Simulation summary

Calculations on the (001) surface of YZn2Sn2 (Cmcm) (6.5 Å film) with LDA yield a calculated band gap of 0.0 eV.
With r²SCAN, we obtain for NbNi6In (P4/mmm) a nearest neighbours (Nb–Ni) of 2.54 Å, a nearest neighbours (Ni–Ni) of 2.54 Å and a nearest neighbours (Ni–In) of 2.59 Å.
With r2SCAN with HSE06 band edges, we obtain for the O self-interstitial in β-barium orthotitanate (remark: further charges may be stable) a unpaired electrons (charge +2) of 0.00, a unpaired electrons (charge +1) of 1, a unpaired electrons (charge 0) of 0.00 and a unpaired electrons (charge -2) of 0.00.
With r²SCAN, we obtain for GaTi4N3 (P6_3/mmc, #194) a resistivity at 300 K of 49 μΩ cm.